DFT results

| Crystal | Space group | System | Method | Remark | Result | expt. |
|---|---|---|---|---|---|---|
| TiBi2FeO6 | R3, #146 | - | GGA-PBEsol | - | transverse speed of sound in a polycrystal 1.840 km/s; elastic Debye temperature 267.6 K | - |
| dimanganese trisulfide | R-3, #148 | - | r²SCAN | - | mean Bader basin volume (Mn) 9.9 Å³; mean Bader basin volume (S) 24.1 Å³ | - |
| Al0.58La0.42O0.644N0.571 glass | - | - | r²SCAN+rVV10 | a learned potential made the glass | harmonic heat capacity (100 K) 0.176 J/(g K); harmonic heat capacity (150 K) 0.265 J/(g K); harmonic heat capacity (200 K) 0.338 J/(g K); harmonic heat capacity (250 K) 0.394 J/(g K); harmonic heat capacity (300 K) 0.436 J/(g K); harmonic heat capacity (400 K) 0.492 J/(g K) | - |
| AmTaO2N | Ama2 | - | r²SCAN | - | states at the Fermi level per eV per atom of its element (Am 6d) 0.015; states at the Fermi level per eV per atom of its element (Am 5f) 0.48; states at the Fermi level per eV per atom of its element (Ta 5d) 0.043; states at the Fermi level per eV per atom of its element (O 2p) 0.010; states at the Fermi level per eV per atom of its element (N 2p) 0.016 | - |
| ScMnNiGe2 | I-4m2, #119 | - | r²SCAN | - | resistivity times mean free path along worst axis 37.1 ×10⁻¹⁶ Ω m² | - |
| RePd2 | Cmcm, #63 | on the lattice of ReNi2 | HSE | - | lowest optical phonon at the zone centre (negative if imaginary) 156.3 cm⁻¹ | - |
| ZnInGaSnN4 | Pm | - | r²SCAN | - | volume 14 Å³ per atom | - |
| Bi2OSe2 | P4/nmm | Co on Bi's site | r²SCAN+rVV10, against HSE06's band edges | - | defect's donor level, below the conduction-band bottom 0.95 eV; defect's acceptor level, above the valence-band top 0.25 eV; defect's deepest level, from the nearer band edge 0.25 eV | - |
| LaMgFeSnO6 | Pc, #7 | - | r²SCAN+U and HSE06 | signs depend on the cell's orientation | piezoelectric strain coefficient (d11) 3.5 pC/N; piezoelectric strain coefficient (d12) -1.4 pC/N; piezoelectric strain coefficient (d13) -3.2 pC/N; piezoelectric strain coefficient (d15) -1.6 pC/N; piezoelectric strain coefficient (d24) -2.3 pC/N; piezoelectric strain coefficient (d26) -3.5 pC/N | - |
| MoRh2Pt | Ama2, #40 | - | r²SCAN | metallic, and in good metals electrons carry most of the heat | bulk over shear modulus 2.53; longitudinal sound speed 5.59 km/s; transverse sound speed 2.84 km/s; mean sound speed 3.19 km/s; Debye temperature 390 K; minimum lattice thermal conductivity 1.1 W/(m K) | - |
| CdMnS2 | P3m1 | - | r²SCAN | - | calculated band gap 2.0 eV | Mn0.5Cd0.5S (alloy): optical gap 2.24 eV (powder, direct-gap plot, (αhν)^2, diffuse reflectance Tauc plot) |
| Sr2NiPtAl4 | Amm2, #38 | - | r²SCAN | - | states at the Fermi level 0.47 per eV per atom | - |
| SrSn(010) (Cmcm) grown on TiH2(112) (I4/mmm) | - | - | r²SCAN+rVV10 | - | work of separation 1.51 J/m²; shortest distance across 2.41 Å; contact potential -1.21 eV | - |
| Zn13Al16 | I-43m, #217 | - | r²SCAN | - | interband ε2 (3 eV) 6.6; interband ε2 (5 eV) 1.2 | - |
| Ag2In2Te3Se | C2 | - | r²SCAN with spin–orbit coupling | The undoped crystal's own electrons and holes change the coefficient by 10 μV/K or more up to 10¹⁸ per cm³ at 600 K and up to 10¹⁹ at 900 K, and the second set's often at heavier doping and lower temperature too. Those values, of which some even have their sign reversed, hang on the gap, and on giving electrons and holes the same relaxation time. r2SCAN usually makes a gap too narrow. HSE06 gives these bands a gap of 0.79 eV | undoped Seebeck coefficient (best conducting, 300 K) -443 μV/K; undoped Seebeck coefficient (best conducting, 600 K) -242 μV/K; undoped Seebeck coefficient (best conducting, 900 K) -164 μV/K; undoped Seebeck coefficient (second, 300 K) -551 μV/K; undoped Seebeck coefficient (second, 600 K) -271 μV/K; undoped Seebeck coefficient (second, 900 K) -183 μV/K | - |
| Hg2As3P | P2_12_12_1, #19 | - | r²SCAN | - | density 6.95 g/cm³; cohesive energy 2.11 eV/atom | - |
| GdYO2Cl2 | P4mm | - | r²SCAN | - | net magnetic moment 0.0 μB per atom | - |
| SrAc2HfO6 | R3, #146 | - | r²SCAN | - | energy above hull 54 meV/atom; cohesive energy 6.80 eV/atom; density 8.24 g/cm³; formation energy with spin-orbit coupling -3.568 eV/atom | - |
| Mg2RuZn3 | R-3m, #166 | - | r²SCAN | - | states at the Fermi level 0.33 per eV per atom | - |
| Ag6ZnF12 | R-3, #148 | - | r²SCAN | - | site moments (Ag) 0.41 μB; site moments (Zn) 0.04 μB | - |
| BaSbF7 | P-1, #2 | - | r²SCAN | - | shear modulus 16.5 GPa; Young's modulus 42.0 GPa; Poisson ratio 0.27; density 4.88 g/cm³; hydrostatic bulk modulus 29.9 GPa; universal anisotropy index 0.62 | - |
| Ga2AsP(001) (P-4m2) [zincblende (100)] grown on ZnGa2Se4(100) (I-4) | - | - | r²SCAN+rVV10 | - | work of separation 0.67 J/m²; shortest distance across 2.51 Å; interface dipole -0.34 eV | - |
| ZnSnS | P2_1/m, #11 | - | GGA-PBEsol | - | density of states within about 0.2 eV of the Fermi level 0.210 states/eV per atom; shear modulus (Hill average) 17.52 GPa; Young's modulus (Hill average) 46.23 GPa; Poisson's ratio (Hill average) 0.320; longitudinal speed of sound in a polycrystal 3.455 km/s; transverse speed of sound in a polycrystal 1.778 km/s | - |
| LaScGe | I4/mmm, #139 | neutral La vacancy defect, La-rich | r²SCAN | - | unrelaxed formation energy 3.30 eV | - |